Calculated properties

crystal	space group	system	functional	result
CsCu5Se3	Pmma	-	r2SCAN+SOC	energy separation of the spin-split valence bands 0.00 meV; k-linear spin-splitting coefficient of the valence band 0.00 eV Å; spin splitting ΔCB 0.00 meV; conduction-band spin-splitting coefficient α 0.00 eV Å
BiMgRuO6	P-31c	-	DFT-r2SCAN	theoretical direct gap Eg^dir 0.58 eV; theoretical SOC-corrected band gap 0.58 eV
Pt2Au3	R-3m	under biaxial strain of -2% in the (0001) plane	DFT-HSE06	cell volume per atom 16 A^3/atom
Ca3MgTe4	P-43m	-	PET-OMat-S (machine-learned potential)	enthalpy of formation -1.3 eV atom⁻¹